DFT results

[r2SCAN+U] MnSbO₄ (Cmmm): magnitude of the spin contribution to the manganese magnetic moment in the presence of SOC = 3.37 μB
[r2SCAN+rVV10] RbHf₂Br₉ (P2/c), 300 K: κ_L = 0.27 W/mK, isotopically pure κ_ph = 0.27 W/mK, lattice thermal conductivity including grain-boundary scattering (100 nm grains) = 0.25 W/mK, lattice thermal diffusivity α_L = 0.22 mm²/s, volumetric heat capacity at constant volume = 1.24 MJ/(m³ K), heat-capacity-weighted phonon–phonon linewidth in per cent of frequency = 7.3
[HSE06+SOC] RbZn₄P₃ (P4/mmm): undoped conductivity σ divided by scattering time τ at 600 K = 0.0010 ×10¹⁸ per Ω m s, undoped conductivity σ divided by scattering time τ at 900 K = 0.037 ×10¹⁸ per Ω m s
[r²SCAN] Sr₃Ga₄O₉ (P-1), self-trapped hole (STH): self-trapping energy = 1.07 eV, trap level above the valence band edge = 2.32 eV, lattice distortion energy = 1.25 eV, hopping barrier = 0.47 eV
[r²SCAN] HfZr₂NiRu₂Al₃ (Amm2): electronic density of states at the Fermi level N(E_F) = 0.60 per eV per atom
[r2SCAN+rVV10] Ti₃Ge(110) deposited on CdTe(110): smallest cross-interface atomic separation = 2.74 Å, interface dipole barrier = -0.52 eV
[r2SCAN+rVV10 with HSE06 band edges] P-3m1 PtS2(0001) on P63mc GaN(10-10): E_v(PtS₂) - E_v(GaN) = 1.65 eV, E_c(PtS₂) - E_c(GaN) = -0.35 eV
[r²SCAN] YAu₂Cd (Fm-3m): position of the reflectivity dip = 420 nm, reflectivity at the bottom of the spectral dip = 35 %
[HSE] amorphous O₀.₆₆₆₇Si₀.₃₃₃₃, Cr on the Si site, arithmetic mean over sites (remark: this method failed its lab check; a learned potential made the glass; HSE06 spreads holes too much in silica; often metastable): (+/2+) level relative to the valence band maximum = -0.45 eV, (+/2+) level's depth below the conduction band minimum = 7.95 eV
[r²SCAN] SrLa₂Ag₂ (Cmcm): absorption cross section per particle volume (C_abs/V) for a small sphere immersed in water, 400 to 700 nm = 29 μm²/μm³, absorption cross section per particle volume (C_abs/V) for a small sphere immersed in water, 700 to 1350 nm = 5.8 μm²/μm³
[r2SCAN, against HSE06's band edges] MgBe2S3 (R3m), P on S's site: donor ionisation energy (E_C − E_D) = 2.37 eV, distance of the deepest charge transition level from the closer band edge = 1.63 eV, acceptor charge transition level referenced to the VBM = 1.93 eV, classical barrier for nonradiative carrier capture = 0.62 eV, acceptor-related emission peak energy = 1.28 eV
[r2SCAN+rVV10] C₁₂H₁₅N₅O₈ (P-1): convex hull distance ΔE_hull = 129 meV atom⁻¹, cohesive energy per atom = 4.90 eV/atom, mass per unit volume = 1.70 g/cm^3
[r2SCAN+rVV10] C12H8Cl2N2Pb (C2/c): average Bader volume of N = 14.0 Å^3, average Bader volume of H = 6.5 Å^3, average Bader volume of Pb = 25.8 Å^3, average Bader volume of C = 10.1 Å^3, average Bader volume of Cl = 35.3 Å^3
[r²SCAN] NbVCo (Amm2) (remark: metallic, and in good metals electrons carry most of the heat): Pugh's ratio B/G = 2.70, v_l = 6.02 km s⁻¹, transverse elastic wave velocity v_t = 3.00 km s⁻¹, mean sound velocity v_m = 3.36 km s⁻¹, Debye temperature (Θ_D) = 416 K, lower limit of lattice thermal conductivity = 1.2 W/mK
[r2SCAN+U] Co2OF3 (Cmcm): effective DOS N_v (T = 300 K) = 6.1e+20 cm^-3, energy separation to the next valence band of the same spin = 0.00 eV, magnitude of the VBM offset between spin channels = 0.12 eV
[r²SCAN] TiV2Mo (P4/mmm): mean atomic volume = 14.9 Å3/atom